{"formula": "La7SbBr12", "sg": "R-3", "xc": "r2SCAN+rVV10", "intraband plasma frequency [eV]": 1.03, "root mean square (RMS) electron velocity on the Fermi surface [×10⁵ m/s]": 1.93, "product of electrical resistivity ρ and carrier mean free path λ [×10⁻¹⁶ Ω m²]": 97.9, "minimum plasma energy ħω_p [eV]": 0.69, "largest principal plasma frequency [eV]": 1.49, "ρ × λ (best axis) [×10⁻¹⁶ Ω m²]": 51.7}
{"formula": "ZnInAsTe", "sg": "R3m", "xc": "r2SCAN+rVV10 and r2SCAN", "Frohlich constant for electrons": 0.113, "electron polaron binding energy [meV]": 2.9, "conduction-band polaron mass [m0]": 0.055, "αh": 0.366, "h⁺ polaron binding energy [meV]": 9.4, "polaronic hole mass [m0]": 0.55}